PBEsol run on MgZn3O4 [P3m1] finished: cell volume = 94.40 Å³, number of atoms in the cell = 8
r2SCAN+rVV10 run on FrCl₃ [R3̄m] finished: cell volume (hexagonal axes) = 383.9 Å³, number of formula units Z = 3